First-principles data

r²SCAN+D3(BJ) gives HfZr2STe5 (Cm) (+0.5% biaxial strain in the (001) plane) a unit-cell parameter a of 15.10 angstrom, a unit cell dimension b of 3.929 angstrom, a lattice parameter c of 9.556 angstrom, a crystal density of 6.351 g/cc, a mean nearest-neighbour distance of 2.770 angstrom and a shortest Te–neighbor distance in the first coordination shell of 2.865 angstrom.
r²SCAN + spin-orbit coupling predicts that holes in monoclinic La3Y13O24 (C2, No. 5) has a thermoelectric power at 900 K and a carrier density of 1e+18 cm⁻³ of 771 μV/K, a thermoelectric power at 900 K and a carrier density of 1e+19 cm⁻³ of 573 μV/K, a thermoelectric power at 900 K and a carrier density of 1e+20 cm⁻³ of 375 μV/K and a thermoelectric power at 900 K and a carrier density of 1e+21 cm⁻³ of 180 μV/K.